Calculated properties

| compound | space group | theory | result |
|---|---|---|---|
| AuNaCO3 | I4/mcm, #140 | r2SCAN | cell volume V 1318 Å³; number of atoms in the cell 48; volume per atom 27.46 Å³ |
| AuNiSr2P2 | P-6m2, #187 | WC | cell volume V (6 atoms) 127.7 Å³ |
| La3Te4 | I-43d | r2SCAN | cell volume V 917.1 Å³; number of atoms in the cell 28 |
| Fe2YP2 | I4/mmm, #139 | HSE12s | cell volume V (Z = 2) 132.6 Å³; volume per atom 13.26 Å³ |